DFT results

Compound  Space group  Case  Functional  Remark  Result
AlRe₂B₂  #65  -  r2SCAN+rVV10  -  shear modulus 148 GPa; E 383 GPa
Au₃RbKCsAs₂  #166  SL with (m, n) = (2, 2)  OFR2  doubtful: it includes the strain energy of another functional's geometry  formation energy from the elements -0.5 eV per atom